{"formula": "Ta2Al4C5", "sg": "R-3m, rhombohedral", "xc": "r2SCAN+DMFT at 600 K with a fixed double counting", "minimum of the magnetic-ion character at the VBM and at the CBM (DMFT, 0 if gapless or if the gap is set by a wide band) [%]": 0.00, "electronic heat capacity coefficient by DMFT [mJ/(mol K²)]": 3.69}
{"formula": "Li5IrZn2", "sg": "R-3m", "case": "double counting: fixed, bands: pbesol, kelvin: 600", "xc": "PBEsol+DMFT at 600 K with a fixed double counting", "minimum of the magnetic-ion character at the VBM and at the CBM (DMFT, 0 if gapless or if the gap is set by a wide band) [%]": 0.00, "electronic heat capacity coefficient by DMFT [mJ/(mol K²)]": 7.60}
{"formula": "Mg8NiIn2", "sg": "Immm, orthorhombic", "xc": "r2SCAN+DMFT at 600 K with a fixed double counting", "minimum of the magnetic-ion character at the VBM and at the CBM (DMFT, 0 if gapless or if the gap is set by a wide band) [%]": 0.00, "electronic heat capacity coefficient by DMFT [mJ/(mol K²)]": 11}
{"formula": "Y4Fe3CoB4", "sg": "P-42m, tetragonal", "case": "double counting: fixed, bands: pbesol, kelvin: 600", "xc": "PBEsol+DMFT at 600 K with a fixed double counting", "minimum of the magnetic-ion character at the VBM and at the CBM (DMFT, 0 if gapless or if the gap is set by a wide band) [%]": 0.00, "electronic heat capacity coefficient by DMFT [mJ/(mol K²)]": 59}